First-principles data

Crystal; Symmetry; Case; Theory; Remark; Highest phonon wavenumber at q = 0 (without LO–TO splitting) [cm⁻¹]
BeZn3S4; P3m1, #156; -; PBEsol; without LO-TO splitting; 581
In2ZrF6; C2/m, #12; uniaxially strained by +2% along [100], zero transverse strain; PBEsol; without LO-TO splitting; 566
Fr2BaSrF6; Fm-3m, #225; biaxially strained by -1% in the (111) plane; HISS; without LO-TO splitting; 433
HfZr2Ni4Bi2Sb2; I-42m; -; r2SCAN; without LO-TO splitting; 231